Simulation summary

DFT-r2SCAN gives the (112) surface of WRuP in Pnma a surface energy σ of 2.1 J/m².

DFT-r2SCAN predicts that a (101) slab of Sr2Ag2Al in Fdd2, orthorhombic has a surface energy σ of 0.7 J/m².

r2SCAN+rVV10 predicts that a (121) slab of Cd2SnSiAs4 in I-4, tetragonal has a surface energy σ of 0.8 J/m².

DFT-r2SCAN predicts that a (001) slab of MgPdSi in P21/c, monoclinic (outermost layer Pd, subsurface Mg) has a surface energy σ of 1.4 J/m².

DFT-r2SCAN predicts that the (0001) surface of TaIr7 in P-6m2 has a surface energy σ of 2.5 J/m².

r2SCAN+rVV10 predicts that a (20-1) slab of BiIn2GaS6 in P21/m, monoclinic (outermost layer S, subsurface BiS) has a surface energy σ of 0.4 J/m².

r2SCAN+U predicts that a (21-31) slab of La3Mn2Sb3O14 in R-3m, rhombohedral (remark: may be polar) has a surface energy σ of 1.1 J/m².

BEEF-vdW predicts that a (001) slab of LaCoO3 in Pnma, orthorhombic (10.8 Å film) (remark: doubtful: it includes the strain energy of another functional's geometry) has a surface energy σ of 1.2 J/m².

DFT-r2SCAN gives a (111) slab of CuRuO4 in Cmmm, orthorhombic a surface energy σ of 0.9 J/m².

r2SCAN+rVV10 predicts that the (001) surface of Zn2Sn2SbAs3 in C2 (ending in half a plane of Sb over Zn) has a surface energy σ of 0.7 J/m².

PET-MAD-S 1.6 (machine-learned potential) gives a (10-10) slab of TaWGe in P-62m, hexagonal (6.1 Å film) a surface energy σ of 2.6 J/m².

DFT-PBEsol predicts that a (101) slab of Ba2LaRh in P4/nmm, tetragonal (4.0 Å film) has a surface energy σ of 0.6 J/m².

DFT-r2SCAN gives a (110) slab of Na11Sb3S16 in P1, triclinic a surface energy σ of 0.2 J/m².

DFT-r2SCAN gives a (12-2) slab of Mn3Fe9Rh in P1, triclinic a surface energy σ of 2.1 J/m².

r2SCAN+D4 gives the (01-1) surface of Nd(NH2SO3)3·2H2O in P-1 a surface energy σ of 0.3 J/m².

DFT-r2SCAN predicts that a (010) slab of Sr4BiO7 in P21, monoclinic (remark: may be polar) has a surface energy σ of 0.9 J/m².